{"compound": "In6SnBi4", "space_group": "P-6m2, no. 187", "method": "r2SCAN+rVV10", "occupied Sn 5p band center relative to the Fermi level [eV]": -3.09, "number of electrons in occupied 6s states per Bi atom": 1.8, "occupied Bi 6s band center relative to the Fermi level [eV]": -10.75, "number of electrons in occupied 6p states per Bi atom": 3.0, "occupied Bi 6p band center relative to the Fermi level [eV]": -2.82}
{"compound": "cubic SrSe(100)/cubic Ge(100) heterointerface", "method": "r2SCAN+rVV10 with HSE06 band edges", "VBM of SrSe relative to Ge [eV]": -2.00, "CBM of SrSe relative to Ge [eV]": 0.267}